Computed values

Q: What does GGA-PBEsol give for Y2Sc8AlGaN12 [Cm] (remark: doubtful: it relaxed to a cell whose proportions differ from the given one's by over 8%)?
A: The unit cell volume is 541.1 Å³ and the number of atoms in the cell is 48.

Task: estimate the r²SCAN result for YPt5Ga2 [Immm].
Answer: volume of the conventional unit cell 273.8 Å³ and number of formula units Z 2